At the r2SCAN meta-GGA level, a-Mo–Si–B (62 at.% Mo, 10 at.% Si and 28 at.% B) (remark: a learned potential made the glass) shows a DOS at the Fermi level of 0.51 per eV per atom and a bare Sommerfeld coefficient of 1.4 ×10⁻⁴ k_B/K per atom. At the r2SCAN meta-GGA level, amorphous nickel-tantalum-boron (50 at.% Ni, 20 at.% Ta and 30 at.% B) (remark: a learned potential made the glass) shows a DOS at the Fermi level of 0.55 per eV per atom and a bare Sommerfeld coefficient of 1.6 ×10⁻⁴ k_B/K per atom. According to r2SCAN meta-GGA, Sm2CoGe2 in C2/m, No. 12 has a DOS at the Fermi level of 0.54 per eV per atom, a band-structure Sommerfeld coefficient γ_band of 6.40 mJ/(mol K²), a density of 8.00 g/cm³ and a total magnetic moment μ_tot excluding 4f electrons of 0.00 μB per formula unit. According to r2SCAN meta-GGA, amorphous W79Si21 (remark: a learned potential made the glass; some cells are partly ordered) has a DOS at the Fermi level of 0.56 per eV per atom and a bare Sommerfeld coefficient of 1.6 ×10⁻⁴ k_B/K per atom. When Sm (P63/mmc) is measured, the density is 7.352 g/cm³ (β, close-packed hexagonal, 723 K). When Sm (α, R-3m) is measured, the Sommerfeld coefficient is 8.1 mJ/(mol K²). According to r2SCAN meta-GGA, hcp samarium (Sm) has a DOS at the Fermi level of 1.20 per eV per atom, a band-structure Sommerfeld coefficient γ_band of 2.82 mJ/(mol K²), a density of 7.18 g/cm³ and a total magnetic moment μ_tot excluding 4f electrons of 0.00 μB per formula unit. According to r2SCAN meta-GGA, a-Mo–W (79 at.% Mo and 21 at.% W) (remark: a learned potential made the glass; some cells are partly ordered) has a DOS at the Fermi level of 0.82 per eV per atom and a bare Sommerfeld coefficient of 2.3 ×10⁻⁴ k_B/K per atom. According to r2SCAN meta-GGA, amorphous Zr80N20 (remark: a learned potential made the glass) has a DOS at the Fermi level of 0.81 per eV per atom and a bare Sommerfeld coefficient of 2.3 ×10⁻⁴ k_B/K per atom. At the r2SCAN meta-GGA level, a-W–Ni–B–P (40 at.% W, 25 at.% Ni, 10 at.% B and 25 at.% P) (remark: a learned potential made the glass) shows a DOS at the Fermi level of 0.47 per eV per atom and a bare Sommerfeld coefficient of 1.3 ×10⁻⁴ k_B/K per atom. According to r2SCAN meta-GGA, a-Mo–Ti–Nb–P (58 at.% Mo, 16 at.% Ti, 12 at.% Nb and 14 at.% P) (remark: a learned potential made the glass) has a DOS at the Fermi level of 0.74 per eV per atom and a bare Sommerfeld coefficient of 2.0 ×10⁻⁴ k_B/K per atom. According to r2SCAN meta-GGA, amorphous tantalum-silicon (80 at.% Ta and 20 at.% Si) (remark: a learned potential made the glass) has a DOS at the Fermi level of 0.66 per eV per atom and a bare Sommerfeld coefficient of 1.8 ×10⁻⁴ k_B/K per atom. At the r2SCAN meta-GGA level, Tb2Pt9Ge3 in C2/c, No. 15 (remark: 4f levels left out) shows a DOS at the Fermi level of 0.35 per eV per atom, a band-structure Sommerfeld coefficient γ_band of 11.5 mJ/(mol K²), a density of 16.2 g/cm³ and a spin-orbit-corrected formation energy per atom of -0.803 eV atom⁻¹. According to r2SCAN+U, Yb2Fe3O7 in Cmc21 has a DOS at the Fermi level of 0.61 per eV per atom, a band-structure Sommerfeld coefficient γ_band of 17.2 mJ/(mol K²), a spin-orbit-corrected formation energy per atom of -2.429 eV atom⁻¹ and a Fermi-level DOS including spin-orbit effects of 0.57 per eV per atom. At the r2SCAN+U level, Ag3Ni3PdO8 in C2/m, No. 12 shows a DOS at the Fermi level of 0.15 per eV per atom, a band-structure Sommerfeld coefficient γ_band of 5.4 mJ/(mol K²) and a density of 6.58 g/cm³. According to r2SCAN meta-GGA, amorphous Ni52Ir39Ta9 (remark: a learned potential made the glass; some cells are partly ordered) has a DOS at the Fermi level of 1.2 per eV per atom and a bare Sommerfeld coefficient of 3.5 ×10⁻⁴ k_B/K per atom. At the r2SCAN+U level, CuCo2O4 in R3m shows a DOS at the Fermi level of 0.28 per eV per atom, a band-structure Sommerfeld coefficient γ_band of 4.62 mJ/(mol K²) and a density of 6.12 g/cm³. At the r2SCAN meta-GGA level, melt-quenched amorphous tungsten-silicon-nitrogen (50 at.% W, 20 at.% Si and 30 at.% N) (remark: a learned potential made the glass) shows a DOS at the Fermi level of 0.37 per eV per atom and a bare Sommerfeld coefficient of 1.06 ×10⁻⁴ k_B/K per atom. According to r2SCAN meta-GGA, a-Ni–Zr–Si (57 at.% Ni, 35 at.% Zr and 8 at.% Si) (remark: a learned potential made the glass) has a DOS at the Fermi level of 0.69 per eV per atom and a bare Sommerfeld coefficient of 1.9 ×10⁻⁴ k_B/K per atom. According to r2SCAN meta-GGA, a-Ta–Ti–Ni (38 at.% Ta, 37 at.% Ti and 25 at.% Ni) (remark: a learned potential made the glass) has a DOS at the Fermi level of 0.96 per eV per atom and a bare Sommerfeld coefficient of 2.8 ×10⁻⁴ k_B/K per atom. According to r2SCAN meta-GGA, a-Mo–Zn–Al–B (44 at.% Mo, 18 at.% Zn, 12 at.% Al and 26 at.% B) (remark: a learned potential made the glass) has a DOS at the Fermi level of 0.45 per eV per atom and a bare Sommerfeld coefficient of 1.3 ×10⁻⁴ k_B/K per atom.